In3 S2 Se2 (C2/m); r²SCAN; phonon-limited resistivity at 300 K along the most conductive direction (r2SCAN, with any spin-orbit correction) 59.05 micro-ohm cm
Ge1 O1 Zr3 (Cmcm); r²SCAN; phonon-limited resistivity at 300 K along the most conductive direction (r2SCAN, with any spin-orbit correction) 29.34 micro-ohm cm
Ge1 Si1 Zr3 (Cmmm); r²SCAN; phonon-limited resistivity at 300 K along the most conductive direction (r2SCAN, with any spin-orbit correction) 35.49 micro-ohm cm
Cu2 La1 Mg1 (P63/mmc); r²SCAN; phonon-limited resistivity at 300 K along the most conductive direction (r2SCAN, with any spin-orbit correction) 28.78 micro-ohm cm
Sc3Rh4Al (P4/mmm), spin-orbit: if heavy; r²SCAN; phonon-limited resistivity at 300 K along the most conductive direction (r2SCAN, with any spin-orbit correction) 7.82 micro-ohm cm; ratio of worst-direction to best-direction resistivity in r2SCAN, after any SOC correction 1.29; phonon-limited resistivity at 77 K from the Ziman formula (r2SCAN, including any spin-orbit correction) 1.24 micro-ohm cm; relative temperature coefficient of the electron-phonon resistivity, d(ln ρ)/dT, at 300 K 0.375 % per K; τ_Drude (300 K, r2SCAN, SOC-corrected where applicable) 47.5 fs; ħω_p (r2SCAN, incl. any SOC correction) 3.35 eV